Computed values

InSb-IV (space group Cmcm), Te substituting for In (site 2 of 2), 1 in 12 by HSE06 (remark: doubtful: it includes the strain energy of another functional's geometry) => substitution energy 0.5 eV
BaV3O8 (space group R-3, No. 148), substitutional N on the O site (N(O)) (3-fold site), 1-in-24 replacement by HSE06 => substitution energy 3.8 eV
Ag2AsS3 (space group Cm), Te substituting for S (next to 2 Ag and 2 As), 1 in 15 by LDA (remark: doubtful: it includes the strain energy of another functional's geometry) => substitution energy 0.6 eV
CoAg2Al2 (space group I4mm, No. 107), substitutional Ga on the Al site (GaAl) (12-fold site), 1-in-10 replacement by PET-OMat-S (machine-learned potential) => substitution energy 0.3 eV
ordered Mg0.5Zn0.5S0.75Se0.25 (space group R3m, No. 160), substitutional Al on the Zn site (AlZn) (next to 4 S), 1-in-8 replacement by PBEsol => substitution energy 0.8 eV
Cu2CdSiS4 (space group Pmn2_1, No. 31), substitutional W on the Cd site (WCd), 1-in-4 replacement by PBEsol => substitution energy 3.9 eV
Ca2RhPt3Si4 (space group C222, No. 21), substitutional Ge on the Si site (GeSi) (site 3 of 3), 1-in-12 replacement by r2SCAN => substitution energy 0.4 eV
NaICl2 (space group R-3m, No. 166), substitutional Te on the I site (TeI), 1-in-7 replacement by PBEsol => substitution energy 1.2 eV
Sr3ZrAl2O9 (space group P-3m1, No. 164), substitutional Sn on the Al site (SnAl), 1-in-4 replacement by r²SCAN+SOC => substitution energy 2.1 eV
V6RhGa (space group Pm-3, No. 200), substitutional Ag on the Rh site (Ag(Rh)), 1-in-4 replacement by HSE06 => substitution energy 3.3 eV
Ti3Rh2In3 (space group P-62m, No. 189), substitutional Hf on the Ti site (HfTi), 1-in-9 replacement by MACE-MPA-0 (machine-learned potential) => substitution energy -0.1 eV
bixbyite Y2O3, substitutional Au on the Y site (AuY) (site 1 of 2), 1-in-16 replacement by HSE06 (remark: doubtful: it includes the strain energy of another functional's geometry) => substitution energy 11.2 eV
SrAuAs (space group P-6m2, No. 187), substitutional Hg on the Au site (HgAu) (site 2 of 2), 1-in-12 replacement by SevenNet-l3i5 (machine-learned potential) => substitution energy 0.6 eV
HfTa2Nb3C6 (space group P3m1, No. 156), substitutional P on the C site (PC) (site 5 of 6), 1-in-24 replacement by MACE-MPA-0 (machine-learned potential) => substitution energy 0.9 eV
Y2CS (space group R-3m, No. 166), substitutional N on the C site (NC), 1-in-7 replacement by HSE06 (remark: doubtful: it includes the strain energy of another functional's geometry) => substitution energy -2.7 eV
SrCa5Se6 (space group C2/m, No. 12), substitutional As on the Se site (AsSe) (site 1 of 2), 1-in-18 replacement by MACE-MPA-0 (machine-learned potential) => substitution energy 2.0 eV
Ge2SbS3 (space group P-1, No. 2), substitutional Se on the Sb site (SeSb), 1-in-6 replacement by PET-MAD-S 1.6 (machine-learned potential) (remark: doubtful: it includes the strain energy of another functional's geometry) => substitution energy 0.6 eV
Rh2Pt (space group P-3m1), Ag substituting for Pt, 1 in 9 by r2SCAN => substitution energy 0.8 eV
KNbO3 (space group P4mm, No. 99), substitutional Mo on the Nb site (MoNb), 1-in-6 replacement by HSE06 (remark: doubtful: it includes the strain energy of another functional's geometry) => substitution energy 3.8 eV
Ba2YOsO6 (space group Fm-3m, No. 225), substitutional Zr on the Y site (ZrY), 1-in-4 replacement by PET-OMat-S (machine-learned potential) (remark: not the ground state) => substitution energy -0.2 eV
ScS (space group P6_3/mmc, No. 194), substitutional In on the Sc site (InSc), 1-in-16 replacement by SOGGA => substitution energy 4.4 eV
Pt3ZrTeSe7 (space group P3m1, No. 156), substitutional S on the Se site (SSe) (site 7 of 7), 1-in-21 replacement by HSE06+D3(BJ) => substitution energy 0.0 eV
NbSi (space group P213), Ta substituting for Nb, 1 in 16 by r²SCAN+SOC (remark: doubtful: it includes the strain energy of another functional's geometry) => substitution energy 0.0 eV
NaO4I (space group C2/c, No. 15), substitutional Li on the Na site (LiNa), 1-in-4 replacement by SCAN (remark: doubtful: it includes the strain energy of another functional's geometry) => substitution energy 0.3 eV
1T-PtSe2, substitutional Zr on the Pt site (ZrPt), 1-in-9 replacement by HSE06 (remark: doubtful: it includes the strain energy of another functional's geometry) => substitution energy -2.5 eV
Pt7In (space group Fm-3m, No. 225), substitutional Cd on the In site (CdIn), 1-in-8 replacement by r²SCAN+SOC (remark: doubtful: it includes the strain energy of another functional's geometry) => substitution energy 0.5 eV
spinel ZnGa2O4, substitutional Re on the Zn site (ReZn), 1-in-4 replacement by HSE06 (remark: doubtful: it includes the strain energy of another functional's geometry) => substitution energy 7.3 eV
ZrIr2In (space group P4/mmm, No. 123), substitutional Y on the Zr site (YZr), 1-in-8 replacement by PET-OMAD-S (machine-learned potential) => substitution energy -0.1 eV
W2RuNi (space group P4/mmm, No. 123), substitutional Pd on the Ni site (PdNi), 1-in-8 replacement by SOGGA => substitution energy 0.1 eV
Sc3Rh2In3 (space group P-62m, No. 189), substitutional Zn on the In site (ZnIn), 1-in-9 replacement by PET-MAD-S 1.6 (machine-learned potential) => substitution energy 0.5 eV
MoSi2-type Ti2Pd (space group I4/mmm, No. 139), substitutional Fe on the Pd site (FePd), 1-in-9 replacement by PBEsol (remark: doubtful) => substitution energy 0.9 eV
ZrPt2Ag (space group I4/mmm), Ir substituting for Pt, 1 in 16 by r²SCAN+SOC (remark: doubtful: it includes the strain energy of another functional's geometry) => substitution energy 0.6 eV